Sc2Co3Si (P63/mmc) by r²SCAN → rms displacement of Sc along c at 298 K 0.077 Å, rms thermal displacement of Sc atoms normal to the c axis at 298 K 0.077 Å, rms displacement of Co along c at 298 K 0.068 Å, rms thermal displacement of Co atoms normal to the c axis at 298 K 0.072 Å, rms displacement of Si along c at 298 K 0.074 Å, rms thermal displacement of Si atoms normal to the c axis at 298 K 0.072 Å
C4O2S4 (No. 14), under 0.5 GPa by r2SCAN+D3(BJ) → average electron effective mass 2.58 m0
Gd3Bi5O12 (No. 217) by r²SCAN → stiffness matrix element C11 133 GPa, stiffness matrix element C12 33.1 GPa, stiffness matrix element C44 35.0 GPa
Ca4Sb2O(001) with an AuZn(100) overlayer by r2SCAN+rVV10 → minimum interfacial distance 2.74 Å, interfacial dipole 1.65 eV
Ba2Pd6BP (No. 166) by r²SCAN (remark: metallic, and in good metals electrons carry most of the heat) → bulk/shear modulus ratio 4.72, longitudinal sound velocity 3.97 km/s, shear wave velocity 1.61 km/s, Debye velocity 1.83 km/s, ΘD 204 K, amorphous limit of the lattice thermal conductivity 0.56 W m-1 K-1
HoAlTeO6 (No. 163) by r²SCAN → average electron effective mass 0.58 m0
Ag2HgSnTe2S2 (No. 5), Al_Sn by HSE06 → E(0/-1) - E_VBM 0.12 eV, E_CBM - E(0/-1) 0.53 eV
C6H8CaN2O8S2 (P-1) by HSE06 → calculated Eg (direct) 3.56 eV, calculated SOC-corrected band gap 3.54 eV
η-Hf3N2 by r²SCAN → shortest Hf–N bond length 2.25 Å
ordered SrMg0.25Zn0.75 (No. 139) by r2SCAN-L → electronic DOS in a window of about ±0.4 eV centered on the Fermi energy 0.790 states/eV per atom
FeSb2O6 (P42/mnm) by PBEsol+DMFT → highest long-lived on-site d-electron moment in the paramagnetic (PM) phase 3.835 Bohr magnetons, highest instantaneous on-site magnetic moment of the d electrons 3.862 Bohr magnetons
Bi3SeS3 (No. 11), holes by r2SCAN+SOC (remark: The undoped crystal's own electrons and holes change the coefficient by 10 μV/K or more up to 10²¹ per cm³ at 300 K, up to 10²¹ at 600 K and up to 10²¹ at 900 K, and the second set's often at heavier doping and lower temperature too. Those values, of which some even have their sign reversed, hang on the overlap, and on giving electrons and holes the same relaxation time. r2SCAN can close a real gap. HSE06 gives these bands no gap) → thermoelectric power (TEP) at 300 K with doping of 1e+18 per cubic centimetre -3 μV K⁻¹, thermoelectric power (TEP) at 300 K with doping of 1e+19 per cubic centimetre -3 μV K⁻¹, thermoelectric power (TEP) at 300 K with doping of 1e+20 per cubic centimetre -3 μV K⁻¹, thermoelectric power (TEP) at 300 K with doping of 1e+21 per cubic centimetre -9 μV K⁻¹